r2SCAN predicts that CSi6Sn (No. 156) has a unit cell volume (Z = 1) of 153.9 Å³.
HSE06 predicts that Rb2NbO3F (I4mm) has a volume of the unit cell of 233.5 Å³ and a number of formula units Z of 2.
PBEsol predicts that Sc2AlBiO6 (R3) has a conventional cell volume (hexagonal axes) of 355.3 Å³ and a number of formula units Z of 3.
MACE-MPA-0 (machine-learned potential) gives PtAl5 intermetallic (No. 164) a cell volume V of 97.21 Å³ and a number of atoms in the cell of 6.
optPBE-vdW gives alpha-O5V2 (No. 59) a volume of the conventional unit cell (14 atoms) of 185.0 Å³ and a volume per atom of 13.21 Å³.
PBEsol gives W2RuAl5 (P4/mmm) a cell volume of 117.6 Å³, a number of atoms in the cell of 8 and a volume per atom of 14.70 Å³.
HSE06 gives B2 AlRh a unit cell volume (Z = 1) of 26.14 Å³.
r2SCAN gives Ag2SnTe2Se (Cmc21) a unit cell volume of 759.4 Å³, a number of formula units Z of 4 and a volume per atom of 31.64 Å³.
PET-MAD-S 1.6 (machine-learned potential) gives Ti3AlSi (Pm-3m) a cell volume (5 atoms) of 96.61 Å³ and a volume per atom of 19.32 Å³.
optB88-vdW gives AsGaSe2Te (No. 8) a cell volume V (Z = 4) of 515.7 Å³.
vdW-DF2 predicts that OsSi4Sb4 (P1) has a cell volume of 232.4 Å³, a number of atoms in the cell of 9 and a volume per atom of 25.82 Å³.
PBEsol gives the molybdenum cobalt boride MoCoB (No. 62) a unit-cell volume (Z = 4) of 119.5 Å³.
r2SCAN predicts that Mo2Nb3Ni3Ru3W (No. 2) has a unit cell volume (12 atoms) of 171.4 Å³.
MACE-MPA-0 (machine-learned potential) predicts that WNb2CN2 (P-6m2) has a conventional cell volume of 64.42 Å³, a number of formula units Z of 1 and a volume per atom of 10.74 Å³.
r2SCAN+U predicts that the iron molybdenum oxide FeMoO3 (No. 62) has a unit cell volume of 218.2 Å³ and a number of formula units Z of 4.
HSE06 gives Cs2YbCl4 (I4/mmm) a unit cell volume of 499.3 Å³ and a number of atoms in the cell of 14.
HISS predicts that Ca2Zn3Al intermetallic (No. 8) has a unit cell volume of 262.9 Å³, a number of formula units Z of 2 and a volume per atom of 21.91 Å³.
r2SCAN predicts that CaPt3As (I4mm) has a unit cell volume (10 atoms) of 183.9 Å³ and a volume per atom of 18.39 Å³.
LDA predicts that the silver aluminum selenide AgAlSe2 (No. 115) has a volume of the unit cell of 93.42 Å³ and a number of atoms in the cell of 4.
r2SCAN+rVV10 predicts that NaC4 (P-1) has a unit-cell volume of 222.3 Å³ and a number of atoms in the cell of 15.
r2SCAN+U gives the actinium cobalt tin oxide Ac2CoSnO6 (No. 12) a unit-cell volume of 272.6 Å³, a number of formula units Z of 2 and a volume per atom of 13.63 Å³.
r2SCAN gives BaFe12O19 (P63mc) a conventional cell volume of 691.2 Å³, a number of atoms in the cell of 64 and a volume per atom of 10.80 Å³.
r2SCAN predicts that C3Ge3PbSi5 (No. 8) has a cell volume of 400.6 Å³ and a number of formula units Z of 2.
vdW-DF2 predicts that the platinum carbide Pt3C (No. 182) has a unit cell volume (Z = 2) of 120.8 Å³.
HSE06 gives YRhAuCu (Pmmm) a volume of the conventional unit cell (Z = 1) of 67.84 Å³ and a volume per atom of 16.96 Å³.
r2SCAN+rVV10 predicts that ClLa2MgO5Y (No. 14) has a conventional cell volume of 603.2 Å³ and a number of formula units Z of 4.
r2SCAN gives Bi2ZnO4 (C2/m) a unit cell volume (14 atoms) of 210.8 Å³ and a volume per atom of 15.06 Å³.
r2SCAN gives Sc8MnRh7 intermetallic (No. 221) a volume of the conventional unit cell (Z = 1) of 269.6 Å³.
r2SCAN predicts that Al2CaN6Si2Sr (No. 1) has a volume of the unit cell of 143.9 Å³ and a number of formula units Z of 1.
LDA gives rock-salt BiPu a conventional cell volume (8 atoms) of 242.1 Å³.
r2SCAN+rVV10 gives As5Se8 (No. 216) a unit-cell volume (52 atoms) of 1340 Å³.
SevenNet-0 (machine-learned potential) gives the gold copper zirconium telluride Au2CuZrTe4 (No. 42) a unit cell volume of 992.2 Å³, a number of atoms in the cell of 32 and a volume per atom of 31.01 Å³.